First-principles data

PET-OMAD-S (machine-learned potential) predicts that Ga2Al3BSb6 [No. 156] has a volume of the conventional unit cell of 323.6 Å³ and a number of formula units Z of 1. PET-OMAD-S (machine-learned potential) predicts that La2Pt6Zn [No. 164] has a volume of the conventional unit cell (Z = 1) of 167.7 Å³ and a volume per atom of 18.64 Å³. PET-OMat-S (machine-learned potential) predicts that copper(II) sulfide [No. 66] has a cell volume of 144.8 Å³, a number of atoms in the cell of 8 and a volume per atom of 18.11 Å³. r2SCAN gives Hf4ZrN6 [Cmcm] a conventional cell volume of 524.5 Å³ and a number of formula units Z of 4. optPBE-vdW predicts that Cr2AlGaS6 [No. 8] has a cell volume of 398.7 Å³ and a number of atoms in the cell of 20. r2SCAN+rVV10 gives CaPtP [P-6m2] a unit cell volume of 59.07 Å³ and a number of atoms in the cell of 3. PBEsol gives AgLaNb2O7 [I-4m2] a unit-cell volume of 317.6 Å³ and a number of atoms in the cell of 22. r2SCAN gives La6RuZn2 [Amm2] a unit cell volume of 524.5 Å³ and a number of formula units Z of 2. r2SCAN gives RbYS2 [No. 166] a unit cell volume (hexagonal axes, 12 atoms) of 328.9 Å³. r2SCAN gives TiTaV2Ge2 [No. 99] a conventional cell volume (6 atoms) of 90.43 Å³. MACE-MPA-0 (machine-learned potential) predicts that WRu2Ir [No. 40] has a unit cell volume (16 atoms) of 233.5 Å³ and a volume per atom of 14.59 Å³. PBEsol gives PtNi [No. 164] a volume of the conventional unit cell of 52.37 Å³ and a number of formula units Z of 2.